First-principles data

Bi3AsSe3 (P2_1/m)
functional: HSE06 + SOC
undoped Seebeck coefficient (third, 300 K): -72 μV/K
undoped Seebeck coefficient (third, 600 K): 100 μV/K
undoped Seebeck coefficient (third, 900 K): 104 μV/K

intermetallic BaLa2In6 (P6/mmm)
functional: DFT (r2SCAN)
formation energy: -0.6 eV/atom

intermetallic MgSc2Pt2 (P4/mbm), (100) surface plane, d_slab = 14.9 Å
functional: DFT-PBEsol
surface energy: 1.6 J/m2

GaAs (001)/YIr2 interface
functional: r²SCAN with HSE06 band edges
remark: this method failed its lab check
electron barrier: 0.39 eV
hole barrier: 0.84 eV

vacancy-ordered double perovskite Cs2PtBr6 (Fm-3m), conduction electrons
functional: HSE06 + SOC
Seebeck coefficient at 600 K (doping 1e+18 per cm³): -600 μV/K
Seebeck coefficient at 600 K (doping 1e+19 per cm³): -402 μV/K
Seebeck coefficient at 600 K (doping 1e+20 per cm³): -212 μV/K
Seebeck coefficient at 600 K (doping 1e+21 per cm³): -64 μV/K

YIn (Cmcm)
functional: DFT (r2SCAN)
bulk modulus: 61 GPa

holmium silver selenide HoAgSe2 (P2_12_12_1)
functional: DFT (r2SCAN)
mean Bader charge (Ag): 0.33 e
mean Bader charge (Ho): 1.90 e
mean Bader charge (Se): -1.12 e

Y5GeP4 (I4/m)
functional: DFT (r2SCAN)
bulk modulus: 85 GPa

La4AsTe2S (P2/m)
functional: r²SCAN+rVV10
mean Bader charge (La): 1.55 e
mean Bader charge (As): -1.86 e
mean Bader charge (Te): -1.36 e
mean Bader charge (S): -1.60 e

C20H18CoN6O10 (P-1)
functional: r²SCAN+rVV10
electron density of states mass: 7.2 m_e
effective density of conduction states at 300 K: 4.8e+20 per cm³
distance to the next conduction band of its spin: 0.00 eV
distance to the conduction bottom of the other spin: 0.00 eV
hole mass: 36 m_e
hole density of states mass: 8.8 m_e

intermetallic Ta3Cr2Ru (P4/mmm)
functional: DFT (r2SCAN)
states at the Fermi level: 0.44 per eV per atom

27R-SiC (R3m), C vacancy, site 3a at 0 0 0.25
functional: r²SCAN with HSE06 band edges
transition level above valence band (+2/+1): 1.68 eV
transition level below conduction band (+2/+1): 1.24 eV
transition level above valence band (+1/0): 2.01 eV
transition level below conduction band (+1/0): 0.91 eV
transition level above valence band (0/-1): 2.78 eV
transition level below conduction band (0/-1): 0.14 eV

intermetallic LaAu2AlSn (P4/nmm)
functional: DFT (r2SCAN)
quadrupole coupling size (Al): 2.79 MHz
highest NQR line (Al): 0.836 MHz
field gradient Vzz (Sn): 5.07 ×10²¹ V/m²
field gradient's asymmetry (Sn): 0.00

Pnma SrZrO3(010) on Fm-3m Cu(100)
functional: r²SCAN+rVV10
remark: an idealized interface; this method failed its lab check
inverse interface capacitance with frozen ions: -0.9 m²/F
added equivalent oxide thickness with frozen ions: -0.3 Å

intermetallic RhCo2Ir2Al5 (P4/mmm), lattice fixed to that of RhCo2Ni2Al5
functional: DFT-PBEsol
transverse speed of sound in a polycrystal: 3.768 km/s
elastic Debye temperature: 547.9 K

intermetallic CrMnBeAl (F-43m)
functional: DFT (r2SCAN)
spin polarisation at Fermi level: -97 %

SrGe2O5 (C2/c), holes in the valence band
functional: HSE06 + SOC
Seebeck coefficient at 300 K (doping 1e+18 per cm³): 714 μV/K
Seebeck coefficient at 300 K (doping 1e+19 per cm³): 516 μV/K
Seebeck coefficient at 300 K (doping 1e+20 per cm³): 320 μV/K
Seebeck coefficient at 300 K (doping 1e+21 per cm³): 137 μV/K

In0.3125Al0.6875As0.625P0.375/Ge interface, coherently strained to (110)-oriented Ge
functional: HSE06 + SOC
hole barrier from the first layer into the second: -1.051 eV
calculated first layer's gap: 1.827 eV
calculated second layer's gap: 0.716 eV

intermetallic Ta2Fe3Co (P6_3/mmc)
functional: DFT-PBEsol
magnetic moment: 0.4 μB/atom

AlAsTe (P213)
functional: DFT (r2SCAN)
bulk over shear modulus: 1.60
longitudinal sound speed: 4.74 km/s
transverse sound speed: 2.77 km/s
mean sound speed: 3.07 km/s
Debye temperature: 321 K
minimum lattice thermal conductivity: 0.71 W/(m K)

barium platinum oxide Ba3Pt2O7 (Cc), (110) surface plane, O-terminated, with O and Ba2Pt2O3 beneath
functional: DFT (r2SCAN)
work function: 3.9 eV

Rb2RhBr2Cl4 (I4/mmm)
functional: r²SCAN+rVV10
interband ε2 (0.5 eV): 0.88
interband ε2 (0.75 eV): 0.93
interband ε2 (1 eV): 0.58
interband ε2 (1.25 eV): 0.35
interband ε2 (1.5 eV): 0.36
interband ε2 (2 eV): 0.13

SrAsP2 (C2/m)
functional: DFT (r2SCAN)
field gradient Vzz (Sr): 3.65 ×10²¹ V/m²
field gradient's asymmetry (Sr): 0.59
quadrupole coupling size (Sr): 26.9 MHz
highest NQR line (Sr): 4.35 MHz
field gradient Vzz (As): -17.7 ×10²¹ V/m²
field gradient's asymmetry (As): 0.11

scheelite CaWO4, Fe_{W} defect, 12.5% Fe-doped
functional: mBEEF
net spin moment of the cell: 2 μB
largest spin moment on one atom: 1.271 μB